Crystal  Symmetry  Method  Remark  Result
lanthanum bismuth nitride La7Bi3N2  I4/mmm, No. 139  r2SCAN+rVV10  -  magnetic moment 0.00 μB/formula unit
intermetallic RbAgSnBi2  P-3m1, No. 164  r2SCAN+rVV10  -  total spin moment 0.00 μB per formula unit
Ti3Au5  P4/mmm  mBEEF  -  total magnetic moment 2.53 μB/formula unit
PtVO4  C2/m  r2SCAN+U  the magnetic order is undecided  magnetic moment 0.00 μB/formula unit
MnP2O7  P21, No. 4  r2SCAN+rVV10  -  net moment 0.00 μB/formula unit
calcium aluminum niobium oxide Ca2AlNbO6  R-3, No. 148  DFT (r2SCAN)  -  magnetic moment 0.00 μB/formula unit
NaLa2Al3Hf2O12  I41/acd, No. 142  hybrid DFT (HSE06)  -  magnetic moment 0.00 μB/formula unit
Sr3MgZr4(AsO4)8  Cm  r2SCANh  -  total magnetic moment per formula unit 0.00 μB
RhBe2  I4/mmm  DFT (PBE)  -  total spin moment 0.00 μB per formula unit
yttrium cobalt germanide Y4Co7Ge6  Im-3m, No. 229  DFT (PBE)  -  total spin moment 0.00 μB per formula unit
cesium potassium manganese fluoride CsK3Mn2F12  P-4m2, No. 115  DFT (r2SCAN)  another spin order may be lower  total spin moment 5.99 μB per formula unit
SrPbRu2O6  I-42m  RPBE  another spin order may be lower  magnetic moment 3.36 μB/formula unit
titanium vanadium osmium boride TiVOs6B16  R3m, No. 160  DFT (r2SCAN)  -  net magnetic moment 0.00 μB/formula unit
Mo4Fe2Si5  Ibam  DFT (r2SCAN)  -  total spin moment 0.00 μB per formula unit
NbNi4IrCuTe2  C2/m, No. 12  DFT (r2SCAN)  -  total spin moment per formula unit 0.00 μB
intermetallic MnRhPtNi  Pmmm, No. 47  OFR2  -  magnetic moment 4.15 μB/formula unit
Cs2Au2ICl5  Pmm2, No. 25  r2SCAN+rVV10  -  net moment per formula unit 0.00 μB
Pb(N3)Cl  P21/m, No. 11  r2SCAN+rVV10  -  magnetic moment 0.00 μB/formula unit
BaZn(CN2)2  Pbca, No. 61  r2SCAN+rVV10  -  total magnetic moment 0.00 μB/formula unit
Ca2IClF2  P4mm, No. 99  vdW-DF3-opt2  -  net magnetic moment 0.00 μB/formula unit
intermetallic FeCo3  Pm-3m, No. 221  DFT (LDA)  -  total magnetic moment 6.98 μB/formula unit
FeAlTiO5  Cmc21  DFT (r2SCAN)  -  total magnetic moment 0.00 μB/formula unit
intermetallic BaZn5  P6/mmm, No. 191  DFT (r2SCAN)  -  total magnetic moment 0.00 μB per formula unit
CoCu  P4/mmm  revTPSS  -  total magnetic moment per formula unit 1.81 μB